Simulation summary

Ba3Ag4Ge2 (space group C2/m) / DFT (r2SCAN) / unscreened plasma energy of free electrons 2.42 eV / least unscreened plasma energy over polarisations 0.92 eV / lowest plasmon 7.88 eV / plasmonic quality −ε1/ε2 at 633 nm 0.47 / sunlight absorbed by an opaque piece 48 % / daylight through a 10 nm film 44 %